Simulation summary

Compound; Space group; Theory; Mean longitudinal polar phonon [meV]
LaAuOSe; Cmme; r²SCAN; 35
Rb2HgSnTe4; I-42m; r²SCAN+rVV10 and r²SCAN; 15
Mg2HgZnS4; I-42m; r²SCAN; 33
Na2HgO2; I4/mmm; r²SCAN; 45
Al10Si2O19; Pm; r²SCAN; 92
B1 calcium monotelluride; -; r²SCAN+rVV10 and r²SCAN; 28
Cd2TeS; P3m1; r²SCAN+rVV10 and r²SCAN; 28
Tb3Cu3Sb4; I-43d; r²SCAN; 15
PtP2O7; P21/c; r²SCAN; 99
AgPSe3; C2/m; r²SCAN+rVV10 and r²SCAN; 19
Se3 Sr1; P-421m; r²SCAN+rVV10 and r²SCAN; 18
h-boron nitride; P63/mmc; r²SCAN+rVV10 and r²SCAN; 177
Mg3In2Se6; R3; r²SCAN+rVV10 and r²SCAN; 28
SrAlH5; Pbcm; r²SCAN; 96
dilithium acetylide (Li2C2); Immm; r²SCAN; 66
Bi2 Mg1 O4; C2/m; r²SCAN; 54
Se4 Sn3 Sr1; Pm; r²SCAN+rVV10 and r²SCAN; 19
Hf2 Pt4 Sb4 Ti1; I-42m; r²SCAN; 24
Sr3Sc2O5Se; P4/mmm; r²SCAN; 37